Simulation summary

r2SCAN predicts that AgInTeSe (I212121) has a cell volume (Z = 4) of 495.8 Å³. r2SCAN gives ordered Si0.75Ge0.25O2 (P21212) a unit-cell volume (24 atoms) of 344.4 Å³ and a volume per atom of 14.35 Å³. PET-OMat-S (machine-learned potential) predicts that Ag3VS3Se (R3m) has a unit cell volume (hexagonal axes) of 671.7 Å³ and a number of formula units Z of 3. PET-OMAD-S (machine-learned potential) gives ordered Ge0.25Si0.75 (R3m) a cell volume (hexagonal axes, 12 atoms) of 247.2 Å³ and a volume per atom of 20.60 Å³. PBEsol gives AlGaIn6N6As2 (Cm) a unit-cell volume of 534.2 Å³, a number of formula units Z of 2 and a volume per atom of 16.69 Å³. SCAN+rVV10 gives CaMgMo2O8 (P422) a unit-cell volume of 138.7 Å³ and a number of atoms in the cell of 12. r2SCAN gives LiBrF4 (I-4) a unit-cell volume of 180.8 Å³ and a number of atoms in the cell of 12. PBEsol gives PbSi3Ge4 (P3m1) a volume of the unit cell of 374.5 Å³ and a number of atoms in the cell of 16. r²SCAN+D3(BJ) predicts that Sc6Sb3AsSe2 (C2/m) has a unit cell volume of 537.9 Å³, a number of formula units Z of 2 and a volume per atom of 22.41 Å³. BEEF-vdW gives NiC2N2SeS (Cm) a unit cell volume (14 atoms) of 256.6 Å³ and a volume per atom of 18.33 Å³. HSE12s predicts that Ga4AlP2BiSb2 (Cm) has a unit cell volume of 512.1 Å³ and a number of atoms in the cell of 20. r2SCAN gives CsCl-type YIr a unit cell volume of 39.90 Å³ and a number of formula units Z of 1.